Simulation summary

According to hybrid DFT (HSE06), Ta2V3Ni intermetallic (space group R-3m, No. 166) has a unit cell volume (hexagonal axes, 18 atoms) of 256.3 Å³.
According to DFT (r2SCAN), the strontium zinc phosphide SrZn2P2 (space group I4/mmm, No. 139) has a unit-cell volume (Z = 2) of 200.3 Å³.
According to EAM (force field), WCo intermetallic (space group P-6m2, No. 187) has a unit cell volume of 28.75 Å³ and a number of atoms in the cell of 2.
At the GFN1-xTB (tight binding) level, AlAs6BGa4 (space group P3m1, No. 156) shows a cell volume (12 atoms) of 261.1 Å³.
At the hybrid DFT (HSE06) level, the manganese tungsten boride MnWB4 (space group Immm, No. 71) shows a unit cell volume of 104.6 Å³ and a number of atoms in the cell of 12.
According to r2SCAN+rVV10, Br2PtS (space group P21/m, No. 11) has a cell volume (Z = 2) of 198.4 Å³ and a volume per atom of 24.80 Å³.
At the PET-OMat-S (machine-learned potential) level, MnFeNi5Ga intermetallic (space group Amm2, No. 38) shows a volume of the conventional unit cell of 183.8 Å³ and a number of atoms in the cell of 16.
According to r2SCAN+rVV10, the indium gallium chloride InGaCl4 (space group Pnna, No. 52) has a volume of the conventional unit cell of 682.3 Å³ and a number of formula units Z of 4.
At the MACE-MPA-0 (machine-learned potential) level, the lead zirconium hafnium oxide Pb2ZrHfO6 (space group P4mm, No. 99) shows a unit cell volume (10 atoms) of 148.8 Å³.
According to r2SCAN+D3(BJ), Hf2TiSnS6Se2 (space group Cm) has a conventional cell volume (24 atoms) of 540.5 Å³.
At the hybrid DFT (HSE06) level, CoTeO3 (cobalt(II) tellurite) (space group Pnma, No. 62) (remark: not the ground state) shows a conventional cell volume (Z = 4) of 242.2 Å³ and a volume per atom of 12.11 Å³.
According to DFT (r2SCAN), AsLuOV (space group Pmma, No. 51) has a unit cell volume of 143.1 Å³, a number of formula units Z of 2 and a volume per atom of 17.89 Å³.
According to r2SCAN+rVV10, K2Se5 (dipotassium pentaselenide) (space group P212121, No. 19) has a cell volume V of 812.8 Å³ and a number of formula units Z of 4.
At the PET-OMAD-S (machine-learned potential) level, ScPt2Ga (space group P4/mmm) shows a volume of the conventional unit cell of 63.94 Å³ and a number of formula units Z of 1.
According to LAK, CrSn2O6 (space group P42/mnm) has a cell volume V of 205.0 Å³, a number of formula units Z of 2 and a volume per atom of 11.39 Å³.
At the r2SCAN+U level, Ge3MgMnO8 (space group P63mc, No. 186) shows a volume of the unit cell (26 atoms) of 277.2 Å³.
At the DFT (r2SCAN) level, Ti2Fe3Al intermetallic (space group P63/mmc, No. 194) shows a unit cell volume (12 atoms) of 162.2 Å³ and a volume per atom of 13.52 Å³.
According to DFT (r2SCAN), Cd4SSeTe2 (space group I-4, No. 82) has a cell volume V of 494.2 Å³ and a number of formula units Z of 2.
According to DFT (r2SCAN), GdB3O6 (gadolinium metaborate) (space group Cc, No. 9) has a cell volume V of 556.4 Å³ and a number of formula units Z of 4.
According to DFT (PBEsol), PtAlO2 (space group R-3m) has a cell volume (hexagonal axes, Z = 3) of 123.9 Å³ and a volume per atom of 10.32 Å³.
According to DFT (r2SCAN), the scandium nickel platinum selenide Sc4NiPt3Se14 (space group R-3m, No. 166) has a unit cell volume (hexagonal axes) of 1441 Å³, a number of atoms in the cell of 66 and a volume per atom of 21.84 Å³.
At the optPBE-vdW level, OSe3Sr4 (space group R-3m, No. 166) shows a unit-cell volume (hexagonal axes, 24 atoms) of 659.8 Å³ and a volume per atom of 27.49 Å³.
At the GFN1-xTB (tight binding) level, the gallium aluminum oxide Ga3AlO6 (space group R3, No. 146) shows a unit cell volume (hexagonal axes) of 309.9 Å³ and a number of formula units Z of 3.
At the r2SCAN+D4 level, CdCl2 (cadmium dichloride) (space group P-3m1, No. 164) shows a unit cell volume (3 atoms) of 74.75 Å³.